Computed values

* In₃Al₅P₆Bi₂ (R3m): r2SCAN cell volume (hexagonal axes) 1198 Å³, number of formula units Z 3
* PdGa2Se4 (Pnnm): r2SCAN+rVV10 cell volume 339.8 Å³, number of formula units Z 2
* Co2SiO4 (Pnma): r2SCAN cell volume (28 atoms) 292.6 Å³, volume per atom 10.45 Å³
* SrLa₂S₂F₄ (I4/mmm): OFR2 cell volume (Z = 2) 316.8 Å³, volume per atom 17.60 Å³
* LuRhCl₆ (P312): rev-vdW-DF2 cell volume 200.1 Å³, number of atoms in the cell 8
* beta′-ZnAg (Pm3̄m): vdW-DF-C09 cell volume (Z = 1) 30.28 Å³, volume per atom 15.14 Å³
* Dy5Au2Bi (I4/mcm): r2SCAN cell volume (32 atoms) 854.7 Å³, volume per atom 26.71 Å³
* Nb₆CuAsP (P6̄): PBEsol cell volume 145.0 Å³, number of formula units Z 1
* Rb4NbO4 (I-4): r2SCAN+rVV10 cell volume (18 atoms) 529.4 Å³
* ordered Mg₀.₅Zn₀.₅Se (P4̄m2): PBEsol+U cell volume 96.81 Å³, number of atoms in the cell 4
* HfTaTi₂Si₄ (Pmmm): r2SCAN cell volume 124.1 Å³, number of formula units Z 1, volume per atom 15.51 Å³
* NbRhIn (Immm): r2SCAN cell volume (Z = 4) 205.7 Å³, volume per atom 17.14 Å³